{"compound": "orthorhombic intermetallic Nb₃VMo₄", "space_group": "Pmmm, #47", "method": "r²SCAN", "44 component of the elastic stiffness tensor in Voigt notation [GPa]": 122, "55 component of the elastic stiffness tensor in Voigt notation [GPa]": 55.2, "66 component of the elastic stiffness tensor in Voigt notation [GPa]": 49.9}
{"compound": "hexagonal palladium oxide (PdO₂)", "space_group": "P6₃mc, #186", "method": "r²SCAN+rVV10", "4d orbital population per Pd atom (occupied states)": 7.9, "normalized first moment of the occupied Pd 4d projected density of states about the VBM [eV]": -3.77, "2p orbital population per O atom (occupied states)": 4.7, "normalized first moment of the occupied O 2p projected density of states about the VBM [eV]": -3.45}
{"compound": "monoclinic intermetallic Rh₂Al₉", "space_group": "P2₁/c, #14", "method": "r²SCAN", "largest phonon frequency in the Brillouin zone [cm-1]": 448, "DOS-weighted average phonon frequency ω_av [cm-1]": 232, "θ_D (from mean phonon frequency) [K]": 446, "maximum phonon gap [cm-1]": 18, "zero-point vibrational energy [meV per atom]": 43.2, "mass-specific isochoric heat capacity at 298 K [J/g·K]": 0.545}
{"compound": "stannite-type SnHgCu₂Se₄", "system": "+1.5% shear strain between [001] and [110]", "method": "PET-MAD-S 1.6+D3(BJ) (machine-learned potential)", "elastic strain energy [meV per atom]": 0.458, "shear component of the stress tensor [GPa]": 0.412}